{"compound": "Y7Si3", "space_group": "P63mc", "method": "r2SCAN meta-GGA", "cell volume [Å³]": 540.8, "number of atoms in the cell": 20, "volume per atom [Å³]": 27.04}
{"compound": "MgZr2Pt9", "space_group": "P4/mmm", "method": "HSE06 hybrid DFT", "unit-cell volume [Å³]": 189.0, "number of atoms in the cell": 12}
{"compound": "Ni3Pd3Sn2", "space_group": "Pmm2", "method": "PET-OMat-S (machine-learned potential)", "cell volume (8 atoms) [Å³]": 118.7}
{"compound": "Rb2Sr2GeNb2O10", "space_group": "I4/mmm", "method": "r2SCAN meta-GGA", "cell volume (34 atoms) [Å³]": 472.6}
{"compound": "Ti2FeCo5", "space_group": "P4/mmm", "method": "r2SCAN meta-GGA", "unit-cell volume [Å³]": 96.56, "number of atoms in the cell": 8}
{"compound": "lithium vanadium oxyfluoride", "space_group": "C2/m", "method": "r2SCAN+U", "volume of the conventional unit cell (12 atoms) [Å³]": 104.0}
{"compound": "rock-salt zirconium(III) nitride", "space_group": "Fm-3m", "method": "GGA-PBEsol", "unit-cell volume (Z = 4) [Å³]": 94.28}
{"compound": "BiInF6", "space_group": "P3", "method": "SevenNet-l3i5 (machine-learned potential)", "remark": "doubtful: it relaxed to a cell whose proportions differ from the given one's by over 8%", "cell volume [Å³]": 454.2, "number of formula units Z": 3}